Mg<sub>4</sub>Te<sub>3</sub>O (P-43m) was studied in OFR2, where its volume of the conventional unit cell (Z = 1) equals 205.5 Å³.